Calculations on Nb7Pb (I4/mmm) with r2SCAN yield a volume of the conventional unit cell of 300.2 Å³ and a number of formula units Z of 2. Calculations on 10H-SiC (P3m1) with PBE yield a volume of the conventional unit cell of 212.4 Å³ and a number of atoms in the cell of 20. Calculations on SrMn2As2 (I4/mmm, No. 139) with r2SCANh yield a volume of the conventional unit cell of 224.1 Å³ and a number of atoms in the cell of 10. Calculations on Co2GaGe (Fm-3m, No. 225) with PET-OMat-S (machine-learned potential) yield a volume of the conventional unit cell of 195.5 Å³, a number of atoms in the cell of 16 and a volume per atom of 12.22 Å³. Calculations on half-Heusler LiZnAs (F-43m) with LDA yield a volume of the conventional unit cell (Z = 4) of 196.2 Å³. Calculations on Mg2In2Se5 (P1) with r2SCAN+rVV10 yield a volume of the conventional unit cell (Z = 1) of 249.8 Å³ and a volume per atom of 27.76 Å³. With HSE06+D3, we obtain for Sc2Br4ICl (Cm, No. 8) a volume of the conventional unit cell of 522.8 Å³ and a number of formula units Z of 2. With HSE06+D3, we obtain for CdSe (R-3m) a volume of the conventional unit cell (hexagonal axes) of 368.4 Å³ and a number of formula units Z of 6. With r2SCAN+rVV10, we obtain for LiCu2RhCl6 (C2, No. 5) a volume of the conventional unit cell of 383.8 Å³ and a number of atoms in the cell of 20. With SevenNet-l3i5 (machine-learned potential), we obtain for VMoC (R3m, No. 160) a volume of the conventional unit cell (hexagonal axes) of 107.3 Å³ and a number of atoms in the cell of 9. With PET-OMAD-S (machine-learned potential), we obtain for scheelite SrWO4 (I41/a) a volume of the conventional unit cell (Z = 4) of 346.1 Å³. Calculations on paraelectric SbSI with rev-vdW-DF2 yield a volume of the conventional unit cell (Z = 4) of 356.1 Å³ and a volume per atom of 29.68 Å³. With PBEsol, we obtain for LaSc2Al3 (P4/mmm, No. 123) a volume of the conventional unit cell (6 atoms) of 127.0 Å³. Calculations on YbFe3NiSb12 (R-3, No. 148) with r2SCAN yield a volume of the conventional unit cell (hexagonal axes, Z = 3) of 1139 Å³. With PBEsol, we obtain for Sn2Ge4SeTe5 (C2/m, No. 12) a volume of the conventional unit cell (24 atoms) of 638.5 Å³. With LDA, we obtain for CdGeFe4O8 (F-43m) a volume of the conventional unit cell of 602.2 Å³ and a number of formula units Z of 4.